Mg2ZrIr3 (Cmmm) | r2SCAN meta-GGA | unscreened Drude plasma energy 5.63 eV | minimum unscreened ħω_p over polarizations 5.56 eV | position of the lowest plasmon resonance 15.85 eV | LSPR quality factor −ε′/ε″ (λ = 633 nm) 0.19 | solar absorptivity of the opaque material 41 % | luminous transmittance of a 10 nm thick film 27 %
RhRuCrSi (#216) | r2SCAN meta-GGA | unscreened Drude plasma energy 1.51 eV | position of the lowest plasmon resonance 19.92 eV | solar absorptivity of the opaque material 47 % | luminous transmittance of a 10 nm thick film 16 % | ⟨ε_2^inter⟩ (800–2500 nm) 21
PtPd₅Y₄ (#12) | r2SCAN meta-GGA | unscreened Drude plasma energy 3.56 eV | minimum unscreened ħω_p over polarizations 3.10 eV | position of the lowest plasmon resonance 10.47 eV | LSPR quality factor −ε′/ε″ (λ = 633 nm) 0.22 | solar absorptivity of the opaque material 43 % | luminous transmittance of a 10 nm thick film 33 %
Al₃IrY₃Ge₂ (#189) | r2SCAN meta-GGA | unscreened Drude plasma energy 2.81 eV | minimum unscreened ħω_p over polarizations 2.59 eV | position of the lowest plasmon resonance 15.55 eV | solar absorptivity of the opaque material 53 % | luminous transmittance of a 10 nm thick film 22 % | width of the hyperbolic region 0.00 eV
Cu5Au4Zn (C2/m) | r2SCAN meta-GGA | unscreened Drude plasma energy 7.73 eV | minimum unscreened ħω_p over polarizations 7.41 eV | LSPR quality factor −ε′/ε″ (λ = 633 nm) 1.8 | solar absorptivity of the opaque material 21 % | luminous transmittance of a 10 nm thick film 44 % | width of the hyperbolic region 0.00 eV
Y2Cu3ZnGa4 (P-4m2) | r2SCAN meta-GGA | unscreened Drude plasma energy 5.81 eV | minimum unscreened ħω_p over polarizations 5.53 eV | position of the lowest plasmon resonance 13.96 eV | LSPR quality factor −ε′/ε″ (λ = 633 nm) 0.50 | solar absorptivity of the opaque material 37 % | luminous transmittance of a 10 nm thick film 35 %
Ca2ZnAl (Fm-3m) | r2SCAN meta-GGA | unscreened Drude plasma energy 5.50 eV | position of the lowest plasmon resonance 11.64 eV | solar absorptivity of the opaque material 35 % | luminous transmittance of a 10 nm thick film 27 % | ⟨ε_2^inter⟩ (800–2500 nm) 11
titanium monoaluminide (#62) | r2SCAN meta-GGA | unscreened Drude plasma energy 2.30 eV | minimum unscreened ħω_p over polarizations 2.06 eV | position of the lowest plasmon resonance 16.85 eV | solar absorptivity of the opaque material 45 % | luminous transmittance of a 10 nm thick film 20 % | width of the hyperbolic region 0.00 eV
Al₂Pt₂CoFeTi₂ (#115) | r2SCAN meta-GGA | unscreened Drude plasma energy 3.05 eV | position of the lowest plasmon resonance 17.51 eV | solar absorptivity of the opaque material 50 % | luminous transmittance of a 10 nm thick film 21 % | width of the hyperbolic region 0.00 eV | ⟨ε_2^inter⟩ (800–2500 nm) 20
Ru₅Hf₃B₂ (#127) | r2SCAN meta-GGA | unscreened Drude plasma energy 3.38 eV | minimum unscreened ħω_p over polarizations 3.13 eV | position of the lowest plasmon resonance 15.63 eV | solar absorptivity of the opaque material 49 % | luminous transmittance of a 10 nm thick film 21 % | width of the hyperbolic region 0.00 eV
Sn₄AuAs₃ (#160) | r2SCAN+rVV10 | unscreened Drude plasma energy 2.65 eV | minimum unscreened ħω_p over polarizations 1.19 eV | position of the lowest plasmon resonance 13.15 eV | interband threshold energy E_ib 0.30 eV | solar absorptivity of the opaque material 58 % | luminous transmittance of a 10 nm thick film 34 %
TmRhSn (P-62m) | r2SCAN meta-GGA | unscreened Drude plasma energy 3.45 eV | minimum unscreened ħω_p over polarizations 3.01 eV | position of the lowest plasmon resonance 15.41 eV | solar absorptivity of the opaque material 50 % | luminous transmittance of a 10 nm thick film 26 % | width of the hyperbolic region 0.00 eV
Zn₂Cu₆Si (#12) | r2SCAN meta-GGA | unscreened Drude plasma energy 7.66 eV | minimum unscreened ħω_p over polarizations 6.78 eV | position of the lowest plasmon resonance 15.74 eV | LSPR quality factor −ε′/ε″ (λ = 633 nm) 1.2 | solar absorptivity of the opaque material 24 % | luminous transmittance of a 10 nm thick film 35 %
Pt₉NbY₂ (#123) | r2SCAN meta-GGA | unscreened Drude plasma energy 3.15 eV | minimum unscreened ħω_p over polarizations 3.04 eV | position of the lowest plasmon resonance 12.89 eV | solar absorptivity of the opaque material 43 % | luminous transmittance of a 10 nm thick film 11 % | width of the hyperbolic region 0.00 eV
Ti₂AsTe₂ (#166) | r2SCAN+rVV10 | unscreened Drude plasma energy 3.20 eV | minimum unscreened ħω_p over polarizations 1.97 eV | position of the lowest plasmon resonance 18.37 eV | solar absorptivity of the opaque material 54 % | luminous transmittance of a 10 nm thick film 29 % | width of the hyperbolic region 0.00 eV
SnIn₄Ag₁₅ (#123) | r2SCAN meta-GGA | unscreened Drude plasma energy 7.58 eV | minimum unscreened ħω_p over polarizations 7.11 eV | LSPR quality factor −ε′/ε″ (λ = 633 nm) 3.1 | solar absorptivity of the opaque material 16 % | luminous transmittance of a 10 nm thick film 40 % | width of the hyperbolic region 0.00 eV
ordered Mg₂IrGe₀.₅Si₀.₅ (#187) | r2SCAN meta-GGA | unscreened Drude plasma energy 5.12 eV | minimum unscreened ħω_p over polarizations 1.03 eV | position of the lowest plasmon resonance 17.36 eV | solar absorptivity of the opaque material 48 % | width of the hyperbolic region 0.48 eV
Zn₂SrSi₂ (#139) | r2SCAN meta-GGA | unscreened Drude plasma energy 4.11 eV | minimum unscreened ħω_p over polarizations 3.33 eV | position of the lowest plasmon resonance 13.82 eV | solar absorptivity of the opaque material 50 % | luminous transmittance of a 10 nm thick film 20 % | width of the hyperbolic region 0.00 eV
SrZn3In (I4mm) | r2SCAN meta-GGA | unscreened Drude plasma energy 6.01 eV | position of the lowest plasmon resonance 11.12 eV | LSPR quality factor −ε′/ε″ (λ = 633 nm) 0.42 | solar absorptivity of the opaque material 32 % | luminous transmittance of a 10 nm thick film 26 % | width of the hyperbolic region 0.00 eV
CuNi₂Y₅ (#140) | r2SCAN meta-GGA | unscreened Drude plasma energy 2.26 eV | position of the lowest plasmon resonance 12.59 eV | LSPR quality factor −ε′/ε″ (λ = 633 nm) 0.31 | solar absorptivity of the opaque material 39 % | luminous transmittance of a 10 nm thick film 29 % | width of the hyperbolic region 0.00 eV
Sc5Mg4Pt4 (I4/m) | r2SCAN meta-GGA | unscreened Drude plasma energy 2.72 eV | minimum unscreened ħω_p over polarizations 2.47 eV | position of the lowest plasmon resonance 12.33 eV | LSPR quality factor −ε′/ε″ (λ = 633 nm) 0.30 | solar absorptivity of the opaque material 41 % | luminous transmittance of a 10 nm thick film 30 %
GaIn₂Mg₉ (#123) | r2SCAN meta-GGA | unscreened Drude plasma energy 7.52 eV | minimum unscreened ħω_p over polarizations 7.43 eV | position of the lowest plasmon resonance 11.65 eV | LSPR quality factor −ε′/ε″ (λ = 633 nm) 1.7 | solar absorptivity of the opaque material 17 % | luminous transmittance of a 10 nm thick film 19 %
CuMnHf₄ (#123) | r2SCAN meta-GGA | unscreened Drude plasma energy 3.46 eV | minimum unscreened ħω_p over polarizations 2.44 eV | position of the lowest plasmon resonance 16.31 eV | LSPR quality factor −ε′/ε″ (λ = 633 nm) 0.09 | solar absorptivity of the opaque material 42 % | luminous transmittance of a 10 nm thick film 26 %
InNi₂Sm₂ (#65) | r2SCAN meta-GGA | unscreened Drude plasma energy 4.13 eV | minimum unscreened ħω_p over polarizations 2.67 eV | position of the lowest plasmon resonance 12.31 eV | LSPR quality factor −ε′/ε″ (λ = 633 nm) 0.24 | solar absorptivity of the opaque material 40 % | luminous transmittance of a 10 nm thick film 27 %
Ti2IrCu (Cmcm) | r2SCAN meta-GGA | unscreened Drude plasma energy 3.26 eV | minimum unscreened ħω_p over polarizations 2.81 eV | position of the lowest plasmon resonance 14.57 eV | LSPR quality factor −ε′/ε″ (λ = 633 nm) 0.16 | solar absorptivity of the opaque material 44 % | luminous transmittance of a 10 nm thick film 31 %
Yb7Ni4InGe12 (P4/m) | r2SCAN meta-GGA | unscreened Drude plasma energy 2.40 eV | minimum unscreened ħω_p over polarizations 1.70 eV | solar absorptivity of the opaque material 45 % | luminous transmittance of a 10 nm thick film 22 % | ⟨ε_2^inter⟩ (800–2500 nm) 31
LaRh2PtB (P4/mmm) | r2SCAN meta-GGA | unscreened Drude plasma energy 2.58 eV | minimum unscreened ħω_p over polarizations 2.12 eV | position of the lowest plasmon resonance 13.42 eV | solar absorptivity of the opaque material 48 % | luminous transmittance of a 10 nm thick film 18 % | width of the hyperbolic region 0.00 eV
IrBa₂O₃ (#71) | r2SCAN meta-GGA | unscreened Drude plasma energy 3.05 eV | minimum unscreened ħω_p over polarizations 0.18 eV | position of the lowest plasmon resonance 2.35 eV | interband threshold energy E_ib 2.78 eV | above-plasmon transparency window width 0.43 eV | solar absorptivity of the opaque material 63 %
BiSn₄Sr₃ (#140) | r2SCAN meta-GGA | unscreened Drude plasma energy 2.17 eV | minimum unscreened ħω_p over polarizations 1.95 eV | position of the lowest plasmon resonance 11.90 eV | LSPR quality factor −ε′/ε″ (λ = 633 nm) 0.11 | solar absorptivity of the opaque material 47 % | luminous transmittance of a 10 nm thick film 26 %
Cu₃Ba₂As₄ (#72) | r2SCAN meta-GGA | unscreened Drude plasma energy 2.64 eV | minimum unscreened ħω_p over polarizations 2.20 eV | position of the lowest plasmon resonance 12.82 eV | solar absorptivity of the opaque material 60 % | luminous transmittance of a 10 nm thick film 30 % | width of the hyperbolic region 0.00 eV
Sc5Pd4Ge6 (Immm) | r2SCAN meta-GGA | unscreened Drude plasma energy 2.18 eV | minimum unscreened ħω_p over polarizations 1.67 eV | position of the lowest plasmon resonance 16.52 eV | solar absorptivity of the opaque material 50 % | luminous transmittance of a 10 nm thick film 21 % | width of the hyperbolic region 0.00 eV
Y6Ir5Zn (Immm) | r2SCAN meta-GGA | unscreened Drude plasma energy 3.99 eV | minimum unscreened ħω_p over polarizations 3.89 eV | position of the lowest plasmon resonance 11.07 eV | LSPR quality factor −ε′/ε″ (λ = 633 nm) 0.67 | solar absorptivity of the opaque material 38 % | luminous transmittance of a 10 nm thick film 46 %